silver tantalate (AgTaO3) (R-3c) | r2SCAN | unit cell dimension a: 5.525 Å | lattice constant c: 13.79 Å